r2SCAN predicts that Mg$_2$IrIn (I$\bar{4}$m2) has a V$_{zz}$(In) of -5.62 ×10²¹ V/m², a quadrupole asymmetry parameter for indium of 0.00, an In quadrupolar coupling constant C$_Q$ (absolute value) of 105 MHz and a highest NQR transition frequency for In of 17.5 MHz.